Simulation summary

BeHg2Te3 (P3m1, No. 156)
functional: HSE06
remark: doubtful
calculated max. energy gap near EF: 0.488 eV

MnTi2O4 (P41)
functional: r²SCAN+U
density ρ: 4.39 g/cm^3
formation energy with respect to competing phases: -3 meV atom⁻¹
expt.: MnTi2O4 (spinel, Fd-3m): density 4.37 g/cm³ (pycnometry)

Al7Mn3 (P3m1)
functional: PET-OMat-S (machine-learned potential)
enthalpy of formation: 0.0 eV atom⁻¹

Ir12Co2Ni (I4/m, No. 87), +0.8% biaxial strain parallel to (001)
functional: MACE-MPA-0 (machine-learned potential)
V/N: 14 A^3/atom

Ca4ScMg5 (P4/mmm, No. 123)
functional: r²SCAN
magnetisation μ0M: 0.010 T
spin polarization P at the Fermi energy: -1 %

Na2O(111) on top of ThO2(111), fit 2
functional: r²SCAN+rVV10 with HSE06 band edges
valence band discontinuity ΔEv (positive if higher in Na2O): 2.33 eV
conduction band discontinuity ΔEc (positive if higher in Na2O): -0.112 eV

AuAsO2 (C2, No. 5), calculated at 300 K
functional: r²SCAN+rVV10
size of cubic forces relative to harmonic forces in per cent for classical thermal motion: 16
four-phonon scattering as a percentage of all scattering of heat-carrying phonons: 27
percentage contribution of tunneling to thermal conductivity: 6

Pa2I8Cl (C2/m, No. 12)
functional: r²SCAN+rVV10
V/N: 49 A^3/atom